With r2SCAN+rVV10, we obtain for orthorhombic Ca2Y2S5 (space group Cmc2_1) a volume of the unit cell of 853.9 Å³ and a number of formula units Z of 4. Calculations on monoclinic Y6AgTe5 (space group C2/m) with r2SCAN+rVV10 yield a unit cell volume (24 atoms) of 689.5 Å³ and a volume per atom of 28.73 Å³.